Within r²SCAN+rVV10, rhombohedral NaCeSeS [No. 160] is found to have a n(Ce 5d) per atom summed over filled states of 1.7, a n(Ce 4f) per atom summed over filled states of 1.2, a normalized first moment of the occupied Ce 4f projected density of states about the VBM of -0.31 eV, a n(Se 4p) per atom summed over filled states of 4.8, a normalized first moment of the occupied Se 4p projected density of states about the VBM of -2.76 eV and a n(S 3p) per atom summed over filled states of 4.8.

orthorhombic YMnAlS4 [No. 74] was studied in r²SCAN, where its phonon cutoff frequency equals 444 1/cm, its highest zone-centre LO frequency equals 438 1/cm, its mean phonon frequency equals 216 1/cm, its Debye temperature θ_D from the average phonon frequency equals 414 K, its maximum phonon gap width Δω_max equals 50 1/cm and its vibrational energy at 0 K equals 40.1 meV per atom.

An O monovacancy (VO) in tetragonal Ge3O4 [No. 135] (Wyckoff position 8g (0.33, 0.83, 0.25), chemical potential limit giving the lowest defect formation energy) was studied in r²SCAN with HSE06 band edges (remark: further charges may be stable), where its charge-state +2 formation energy (E_F at the VB maximum) equals -0.14 eV, its charge-state +1 formation energy (E_F at the VB maximum) equals 0.60 eV, its charge-state 0 formation energy (E_F at the VB maximum) equals 1.74 eV, its charge-state -1 formation energy (E_F at the VB maximum) equals 3.94 eV and its charge-state -2 formation energy (E_F at the VB maximum) equals 6.24 eV.

Within r²SCAN, Pt4Ge3Si [Pm] is found to have an elastic stiffness constant C11 of 242 GPa, an elastic stiffness constant C12 of 134 GPa, an elastic stiffness constant C13 of 122 GPa, an elastic stiffness constant C22 of 222 GPa, an elastic stiffness constant C23 of 128 GPa and an elastic stiffness constant C33 of 241 GPa.

Within r²SCAN, the orthorhombic YWB4(010) surface [No. 55] (terminated by B over B and Y) is found to have a scalar surface stress ½ Tr f (positive if tensile) of 0.0 N/m.

the tetragonal CuAlGeS4(001) surface [No. 82] (terminated by 2 S over CuAl, from the bulk band edges) was studied in r²SCAN, where its surface ionization energy equals 6.08 eV.

orthorhombic Sr4FeSbO8 [No. 65] was studied in r²SCAN+U, where its magnetic moment per atom equals 0.00 Bohr magnetons per atom.

Within r²SCAN+U, tetragonal CrMoSiO6 [No. 102] is found to have an energy above the hull (EAH) of 70 meV per atom and a volumetric mass density of 5.26 g/cc.

monoclinic Na2ZnMn2O6 [No. 12] was studied in r²SCAN + SOC, where its magnetocrystalline anisotropy constant equals 0.023 MJ/m³, its magnetocrystalline anisotropy energy equals 0.0087 meV per magnetic atom and its spin part of the magnetisation equals 0.58 T.

Neutral interstitial O (O_i) in rhombohedral RbBiF6 [No. 148] (calculated in a cell of 24 atoms) was studied in HSE, where its theoretical maximum gap around the Fermi energy equals 3.840 eV and its theoretical energy gap between occupied and unoccupied states equals 3.840 eV.

As measured, ZrSe3 (P21/m) has an optical gap of 1.25 eV (ZrSe3 type). Within GFN1-xTB (tight binding), monoclinic ZrSe3 [No. 11] (remark: doubtful: the gap is so narrow that the bands may be crossed or inverted) is found to have a theoretical band gap of 0.05 eV.

Within r²SCAN, tetragonal WIrZn [No. 129] is found to have a shortest Ir–Zn distance of 2.64 angstrom and a shortest W–Ir distance of 2.68 angstrom.

monoclinic YIn4 [No. 11] was studied in HSE, where its cell volume per atom equals 25.1 Å3/atom.

Within r²SCAN, monoclinic YP3O9 [No. 9] is found to have a Fröhlich polaron constant α of conduction electrons of 2.57, a polaron binding energy E_pol (electron) of 190 meV, a m*_pol (electron) of 0.94 m0, a Fröhlich coupling constant α for holes of 8.87 and an effective longitudinal optical phonon frequency of 71 meV.

tetragonal Ag2Sn [No. 139] was studied in r²SCAN, where its wavelength of the reflectance dip equals 600 nm and its reflectivity at the bottom of the spectral dip equals 61 %.

orthorhombic La2Zn5Sn [No. 63] was studied in r²SCAN, where its optical dielectric constant (real part, 633 nm) equals 0.12 and its imaginary permittivity ε″ at 633 nm equals 23.